Calculated properties

We ran PBEsol+DMFT on TiCu2 (Cmcm) and found that its electronic heat capacity coefficient is 4.287 mJ/(mol K²).

When ZnZrNb$_{2}$O$_{8}$ (P2) is calculated with DFT (r2SCAN), the vibrational contribution to the entropy at 50 K is 14 J/(mol K), the vibrational contribution to the entropy at 100 K is 55 J/(mol K), the vibrational contribution to the entropy at 200 K is 149 J/(mol K), the vibrational contribution to the entropy at 298 K is 230 J/(mol K), the vibrational contribution to the entropy at 600 K is 409 J/(mol K) and the vibrational contribution to the entropy at 1000 K is 556 J/(mol K).

We ran DFT (r2SCAN) on BaPtSn (C2/m) and found that its energy above the convex hull is 62 meV/atom, its atomization energy per atom is 4.56 eV per atom, its total DOS at the Fermi energy is 0.44 per eV per atom, its unrenormalised electronic heat capacity coefficient is 3.09 mJ/(mol K²), its density is 8.51 g/cc and its E$_{form}$ (SOC) is -0.875 eV per atom.

When Ni$_{2}$In$_{3}$ (In → Bi substitution at 6 of 12 In sites) is calculated with DFT (r2SCAN) (remark: it fails the test of stability), the volume change on formation from the elements is -12.3 %, the formation energy relative to the pure elements is 0.00539 eV/atom and the decomposition energy (compound minus competing phases) is 0.13 eV/atom.

When CaCo$_{2}$O$_{2}$(PO$_{4}$)$_{2}$ (Fddd) is calculated with r²SCAN+U, the energy above the convex hull is 141 meV/atom, the total DOS at the Fermi energy is 0.21 per eV per atom, the unrenormalised electronic heat capacity coefficient is 7.3 mJ/(mol K²) and the density is 3.97 g/cc.

We ran DFT (r2SCAN) on YNi$_{2}$Ga (P6$_{3}$/mmc) and found that its energy above the convex hull is 11 meV/atom, its atomization energy per atom is 4.62 eV per atom, its total DOS at the Fermi energy is 0.53 per eV per atom, its unrenormalised electronic heat capacity coefficient is 5.00 mJ/(mol K²) and its density is 7.02 g/cc.

We ran DFT (r2SCAN) on La$_{2}$MgRh$_{4}$Si$_{3}$ (P$\bar{4}$m2) and found that its energy above the convex hull is 11 meV/atom, its atomization energy per atom is 5.52 eV per atom, its total DOS at the Fermi energy is 0.71 per eV per atom, its unrenormalised electronic heat capacity coefficient is 16.8 mJ/(mol K²) and its density is 7.35 g/cc.

We ran PBEsol+DMFT on L12 Ni$_{3}$Ge and found that its electronic heat capacity coefficient is 7.832 mJ/(mol K²).